First-principles data

Formula	Symmetry	System	Theory	Mobility of electrons at 600 K by AMSET along the second-best axis [cm²/(V s)]	Share of polar phonons in the pure crystal's scattering of electrons at 600 K [%]	Rate at which polar phonons scatter electrons in the pure crystal at 600 K [per ps]	Mobility with 10¹⁹ electrons per cm³ at 600 K by AMSET [cm²/(V s)]	Conductivity with 10¹⁹ electrons per cm³ at 600 K by AMSET [S/cm]	Peak power factor with electrons at 600 K by AMSET along the best axis [μW/(cm K²)]
AlGeTe3	P-31m, #162	temperature: 600, carriers: electrons, doping: 19	r²SCAN	50	86	67.2	33	53	49.3